Computed values

- tricopper arsenide (P6₃/mmc): PBEsol shear elastic modulus 31 GPa, Young's modulus 86 GPa
- MnO₆SrTe (P312): r2SCAN+U shear elastic modulus 53.6 GPa, Young's modulus 138 GPa, lateral contraction ratio ν 0.29, calculated density 5.01 g/cm³, bulk modulus under hydrostatic loading 101 GPa, elastic anisotropy (universal index) 1.0
- Sn2SiS4 (P21/c): r2SCAN+rVV10 shear elastic modulus 13.4 GPa, Young's modulus 33.3 GPa, lateral contraction ratio ν 0.24, calculated density 3.83 g/cm³, bulk modulus under hydrostatic loading 21.1 GPa, elastic anisotropy (universal index) 0.34 [experiment: density 3.869 g/cm³ (monoclinic, X-ray density)]
- AlCo₃O₆ (R3): r²SCAN shear elastic modulus 165 GPa, Young's modulus 412 GPa
- Tb2SbN (P4/nmm): r2SCAN+rVV10 shear elastic modulus 23 GPa, Young's modulus 63 GPa
- sodium zinc orthosilicate (Pc): r²SCAN shear elastic modulus 34.6 GPa, Young's modulus 91.3 GPa, lateral contraction ratio ν 0.32, calculated density 3.39 g/cm³, bulk modulus under hydrostatic loading 83.2 GPa, elastic anisotropy (universal index) 0.95 [experiment: density 3.4 g/cm³ (single crystal)]
- Ba₄SbSn (I4₁/amd): r²SCAN shear elastic modulus 10.6 GPa, Young's modulus 27.5 GPa, lateral contraction ratio ν 0.30, calculated density 4.53 g/cm³, bulk modulus under hydrostatic loading 23.3 GPa, elastic anisotropy (universal index) 0.93
- FeRu₃V₂ (P4/mmm): r²SCAN shear elastic modulus 110 GPa, Young's modulus 286 GPa, lateral contraction ratio ν 0.31, calculated density 9.57 g/cm³, bulk modulus under hydrostatic loading 247 GPa, elastic anisotropy (universal index) 0.04